Ti3RhN in No. 63 by r2SCAN meta-GGA => formation enthalpy -1.21 eV atom⁻¹